V5Mo7 (space group C2/m) / DFT-r2SCAN / interband contribution to ε2 at 3 eV: 22 / interband contribution to ε2 at 5 eV: 16
V4FeNi5 (space group P4/mmm) / DFT-r2SCAN / elastic constant C11: 401 GPa / elastic constant C12: 87.0 GPa / elastic constant C13: 154 GPa / elastic constant C33: 361 GPa / elastic constant C44: 136 GPa / elastic constant C66: 26.4 GPa
Sr2NbMoO6 (space group C2/m), (11-1)-oriented surface, O termination above NbMoO2, from the bulk band edges / r²SCAN+U / surface ionization energy: 4.02 eV
Ti3ZrO (space group Pm-3m) / DFT (LDA) / calculated bandgap: 0.00 eV
Sn3SbAs4 (space group Cmmm) / DFT-r2SCAN / L*: 91 / CIELAB red-green coordinate a*: 0.00 / colour coordinate b*: -2 / CIELAB chroma C*: 2
Mn2FeRuO6 (space group R-3), (01-18)-oriented surface / r²SCAN+U / surface energy: 1.18 J m-2
BiRuSe (space group P21/c) / DFT-r2SCAN / Se 4p orbital occupancy per atom: 4.2 / Se 4p-band center vs. VBM (occupied states): -4.19 eV
MgHgCd2Se4 (space group I-42m) / r²SCAN and r²SCAN+rVV10 / ordinary index of refraction no (E ⊥ c): 2.545 / nc: 2.556
KVMoF6 (space group P312) / r²SCAN+U / electron mass m* in the basal (ab) plane: 0.74 m_0 / electron effective mass along the c axis: 0.78 m_0
Sc2RhGa (space group P4/mmm) / DFT-r2SCAN / width of the hyperbolic region: 0.00 eV / average imaginary part of the interband relative permittivity (800–2500 nm): 25
Tl3Pm2HoSe6 (space group C2/m) / r²SCAN+rVV10 shifted to the HSE06 gap (remark: 4f levels left out) / calculated onset energy in excess of the band gap Eg: 1.02 eV / optical absorption edge at 10 μm⁻¹ (direct transitions only): 3.42 eV / direct contribution to the absorption coefficient at 589 nm: 0.00 per μm / ideal solar cell efficiency η (thickness L = 0.5 μm, direct absorption): 5.2 %
Cs3IrF7 (space group P4/mbm) / DFT-r2SCAN / calculated bandgap: 0.52 eV
PtSi64 (space group P-43m) / r²SCAN shifted to the HSE06 gap / direct contribution to the absorption coefficient at 589 nm: 3.1 per μm / ideal solar cell efficiency η (thickness L = 0.5 μm, direct absorption): 10.7 %
Hf4ZrS9Te (space group P3m1), -1.5% uniaxial strain along [11-20] / rVV10 / density of states within about 0.4 eV of the Fermi energy: 0.195 states/eV per atom / strain energy: 1.896 meV per atom / longitudinal stress in uniaxial tension (+) or compression (−): -1.798 GPa
Sr2ClF3 (space group P-3m1) / r²SCAN shifted to the HSE06 gap / optical absorption edge at 1 μm⁻¹ (direct transitions only): 7.63 eV / calculated onset energy in excess of the band gap Eg: 0.07 eV / optical absorption edge at 10 μm⁻¹ (direct transitions only): 8.26 eV / direct contribution to the absorption coefficient at 589 nm: 0.00 per μm / ideal solar cell efficiency η (thickness L = 0.5 μm, direct absorption): 0.0 %
Rb2BiScTe4 (space group P2/m) / r²SCAN+rVV10 / Vzz(Bi): 5.22 ×10²¹ V/m² / Bi quadrupolar asymmetry parameter ηQ: 0.53 / unsigned quadrupole coupling constant (QCC) of Bi: 53.3 MHz / position of the highest-frequency peak in the bismuth NQR spectrum: 8.67 MHz / Vzz(Sc): -0.50 ×10²¹ V/m² / Sc quadrupolar asymmetry parameter ηQ: 0.93
Ca2Hf7O16 (space group R-3), CB electrons / r²SCAN + SOC / maximum S²σ/τ at room temperature: 10 ×10¹⁰ W/(m K² s) / maximum S²σ/τ at 600 K: 9.6 ×10¹⁰ W/(m K² s) / maximum S²σ/τ at 900 K: 10 ×10¹⁰ W/(m K² s)
Bi5O7(NO3) (space group P21/c), zirconium incorporated on the bismuth sublattice (Zr_{Bi}), 4e (0.35, 0.69, 0.91) / r²SCAN with HSE06 band edges (remark: further charges may be stable) / unpaired electron number in the q = +1 state: 0.00 / unpaired electron number in the q = 0 state: 1
HoCo2Ge2 (space group I4/mmm) / DFT-r2SCAN / avg. Bader charge (Ho): 1.65 e / avg. Bader charge (Co): -0.29 e / avg. Bader charge (Ge): -0.54 e
CsLiPbF6 (space group P312) / DFT-r2SCAN / hole effective mass mh* in the (001) plane: 8.3 m_0 / effective hole mass along the crystallographic c axis: 4.6 m_0
Mg6Sn2Ge (space group Immm), (001)-oriented surface, Mg2Sn termination above Mg2Ge / DFT-r2SCAN / mean of the two principal surface stresses (tension positive): 0.4 N/m
BaCuScTe2Se (space group Cmcm) / r²SCAN+rVV10 / pressure derivative of the band gap: -44.4 meV/GPa / calculated band gap volume deformation potential: 2.24 eV / calculated change in the smallest direct energy gap per unit volumetric strain: 1.41 eV / bulk modulus under hydrostatic loading: 50.5 GPa
UH8C6O6 (space group P-1) / DFT-r2SCAN / bulk modulus B: 13 GPa
InGa3AsBi3 (space group Amm2) / DFT-PBEsol / atomic volume: 30.8 A^3/atom
zinc-blende SiGe, antimony incorporated on the silicon sublattice paired with a vacancy on the silicon sublattice (Sb_{Si}–V_{Si}), alloy in an ordered configuration / DFT-HSE06 (remark: Sb_Si–v_Si(0) can rearrange into a lower defect; Sb_Si–v_Si can rearrange into a lower defect) / binding energy of the complex (isolated defects minus complex) for neutral pair from neutral constituents: 1.22 eV
film of HfSiS(001) [P4/nmm] on Rb2HgO2(001) [I4/mmm] / r²SCAN+rVV10 with HSE06 band edges (remark: this method failed a lab check: a barrier's change between two metals on one substrate) / φBn: 2.66 eV / φBp: 0.74 eV
Cu(111) on TiO2-ended BaTiO3(001) (cubic perovskite structure) / r²SCAN+rVV10 / interface spacing: 2.19 angstrom
YMg4Au2 (space group P42/mnm) / DFT-r2SCAN / L*: 88 / CIELAB red-green coordinate a*: 1 / colour coordinate b*: 9 / CIELAB chroma C*: 9
Pu(IO3)4 (space group P42/n) / r²SCAN+rVV10 / calculated Eg (direct): 1.47 eV / calculated band-gap energy (incl. SOC): 1.35 eV
Cd2MnPuO6 (space group R-3) / r²SCAN+U / net magnetization: 0.70 μB/atom
Sr3Pd7Sb2 (space group P2/m) / DFT-r2SCAN / formation enthalpy: -0.69 eV atom⁻¹
MgScAlO4 (space group R3m), (11-20)-oriented surface, MgScAlO4 termination above MgScAlO4, from the bulk band edges / DFT-r2SCAN / surface EA: 0.84 eV